Simulation summary

Formula & Symmetry & Theory & Remark & top zone-centre optical mode [1/cm] \\
\hline
TiSnGe2Te2 & P4mm & HSE & without LO-TO splitting & 228 \\